Computed values

BaMo3O10 (barium trimolybdate) [P21/c]
functional: DFT (r2SCAN)
me*: 1.80 m_0

InGa2Al2As5 [I-4m2]
functional: DFT (PBEsol)
me*: 0.05 m_0

C30H18F4 [P-1]
functional: r2SCAN+rVV10
me*: 3.10 m_0

LaBr2Cl [P21/m]
functional: r2SCAN+rVV10
me*: 39.00 m_0